Simulation summary

## HfZrN2 (R-3m)
r2SCAN meta-GGA results
Allen-Dynes logarithmic average frequency ω_ln calculated with the r2SCAN functional: 25.9 meV
clean-limit London penetration depth (r2SCAN): 34 nm
clean-limit coherence length (r2SCAN): 53 nm
r2SCAN superconducting gap anisotropy on the Fermi surface: 48 %
electron–phonon coupling constant times mean square phonon energy in r2SCAN: 1165 meV²